## RhLa5Se4 (I4/mmm)
r²SCAN+rVV10 results
interband ε2 (0.5 eV): 62
interband ε2 (0.75 eV): 26
interband ε2 (1 eV): 13
interband ε2 (1.25 eV): 7.0
interband ε2 (1.5 eV): 6.9
interband ε2 (2 eV): 3.9